Calculated properties

Calculations on BaAlF6 (Fm-3m) with LDA yield a conventional cell volume of 638.2 Å³, a number of atoms in the cell of 32 and a volume per atom of 19.94 Å³.
Calculations on RuAu3 (Cmmm) with optB86b-vdW yield a conventional cell volume of 132.0 Å³ and a number of formula units Z of 2.
Calculations on Ag5Al2 (Immm) with r2SCAN yield a conventional cell volume (Z = 2) of 233.5 Å³.
With PBE, we obtain for TaNbC2 (Imm2) a conventional cell volume of 93.00 Å³, a number of formula units Z of 2 and a volume per atom of 11.62 Å³.